First-principles data

We ran DFT-PBEsol on the Ti contact to GaP(110) with 1 monolayers of interfacial MgS and found that its log₁₀ of the areal density of midgap states is 13.65 per eV and cm² and its work of separation per unit area is 1.47 J/m^2. When Ca on H-passivated 2-atomic-layer ZnS on GaP(110) is calculated with DFT-PBEsol, the log₁₀ of the areal density of midgap states is 12.66 per eV and cm², the work of separation per unit area is 1.47 J/m^2 and the FLP factor S is 0.41.